formula; symmetry; functional; result
Ta2WMo; Fm-3m; r2SCAN; "number of electrons in occupied 5d states per Ta atom 3.9; tantalum 5d band centre (filled states only, Fermi level at zero) -2.06 eV; number of electrons in occupied 5d states per W atom 5.0; tungsten 5d band centre (filled states only, Fermi level at zero) -1.96 eV; number of electrons in occupied 4d states per Mo atom 5.3; molybdenum 4d band centre (filled states only, Fermi level at zero) -1.99 eV"
rhombohedral CaNiCu2; R-3m, no. 166; r2SCAN; "number of electrons in occupied 3d states per Ni atom 9.0; nickel 3d band centre (filled states only, Fermi level at zero) -1.43 eV; number of electrons in occupied 3d states per Cu atom 9.8; copper 3d band centre (filled states only, Fermi level at zero) -3.20 eV"
monoclinic Cs2BiInBr6; P21/c, no. 14; r2SCAN+rVV10; "number of electrons in occupied 5p states per Cs atom 6.0; mean energy of the filled cesium 5p states measured from the valence band edge -8.70 eV; number of electrons in occupied 6s states per Bi atom 2.0; mean energy of the filled bismuth 6s states measured from the valence band edge -11.08 eV; number of electrons in occupied 6p states per Bi atom 2.1; number of electrons in occupied 5s states per In atom 1.8"
monoclinic Li4RhGeO6; C2, no. 5; r2SCAN; "number of electrons in occupied 2p states per O atom 5.1; mean energy of the filled oxygen 2p states measured from the valence band edge -3.46 eV"
tetragonal Rb2GaF5; P4/mmm, no. 123; r2SCAN; "number of electrons in occupied 4p states per Rb atom 6.0; mean energy of the filled rubidium 4p states measured from the valence band edge -6.76 eV; number of electrons in occupied 4s states per Ga atom 0.4; mean energy of the filled gallium 4s states measured from the valence band edge -4.69 eV; number of electrons in occupied 4p states per Ga atom 0.6; mean energy of the filled gallium 4p states measured from the valence band edge -2.91 eV"
HgZnTe2; Pmn21; r2SCAN+rVV10; "number of electrons in occupied 5p states per Te atom 4.9; mean energy of the filled tellurium 5p states measured from the valence band edge -2.59 eV"
orthorhombic GdNiSn; Pnma, no. 62; r2SCAN; "number of electrons in occupied 5s states per Sn atom 1.3; tin 5s band centre (filled states only, Fermi level at zero) -7.75 eV; number of electrons in occupied 5p states per Sn atom 3.1; tin 5p band centre (filled states only, Fermi level at zero) -2.57 eV"
KCu7CdO2(SeO3)2Cl9; P63/mmc; r2SCAN+U; "number of electrons in occupied 2p states per O atom 5.0; mean energy of the filled oxygen 2p states measured from the valence band edge -3.46 eV; number of electrons in occupied 4p states per Se atom 2.1; mean energy of the filled selenium 4p states measured from the valence band edge -5.28 eV; number of electrons in occupied 3p states per Cl atom 5.7; mean energy of the filled chlorine 3p states measured from the valence band edge -1.66 eV"